Ta0.6Ba0.4O1.9 on top of GaN by r2SCAN (remark: a learned potential made the glass) → gate insulator density ρ_ins 6.289 g/cm^3, relative permittivity of the insulating film at optical frequencies 3.356